monoclinic elemental silicon (C2/m); LDA; unit cell volume 325.1 Å³; number of atoms in the cell 16
tetragonal Mo1 Sn1 W1 (I4/mmm); PBEsol; unit-cell volume 220.5 Å³; number of formula units Z 4
hexagonal Au2 Ba1 (P6/mmm); rMS-RPBEl; unit-cell volume 86.20 Å³; number of formula units Z 1; volume per atom 28.73 Å³
tetragonal Ir1 La1 Ni1 P1 Sn1 (P4/nmm); r2SCAN; unit cell volume 186.7 Å³; number of formula units Z 2
orthorhombic O9 Ti3 Y2 (Pnma); HSEsol; volume of the unit cell 636.2 Å³; number of formula units Z 4
trigonal Au1 Cu2 (P3̄m1); EAM (force field); unit-cell volume 39.49 Å³; number of atoms in the cell 3
tetragonal Mg1 O6 Pu1 Tl1 (P4₂nm); r2SCAN; unit cell volume 234.0 Å³; number of atoms in the cell 18
monoclinic La1 O6 Sr2 Ta1 (C2/m); PBEsol; unit cell volume 299.3 Å³; number of formula units Z 2
cubic barium zirconium oxide; LDA; unit cell volume (Z = 1) 71.66 Å³
Zr4Ge3Sn (P3m1); PET-MAD-S 1.6 (machine-learned potential); conventional cell volume (8 atoms) 177.9 Å³
rhombohedral Ge1 Si9 (R3m); HSE06; conventional cell volume (hexagonal axes) 610.8 Å³; number of formula units Z 3; volume per atom 20.36 Å³
monoclinic Au7 Cu5 (C2/m); r2SCAN; unit cell volume (Z = 2) 363.1 Å³
orthorhombic cesium zinc orthophosphate (Pna2₁); r2SCAN; conventional cell volume 470.4 Å³; number of formula units Z 4; volume per atom 16.80 Å³
tetragonal Ga1 La2 Rh4 Sn3 (P4̄m2); r2SCAN; cell volume 211.6 Å³; number of formula units Z 1
NbRu2RhAl2 (P2/m); rev-vdW-DF2; conventional cell volume 86.12 Å³; number of atoms in the cell 6
LaSnGe (Cmcm); r2SCAN; unit cell volume 325.6 Å³; number of atoms in the cell 12; volume per atom 27.13 Å³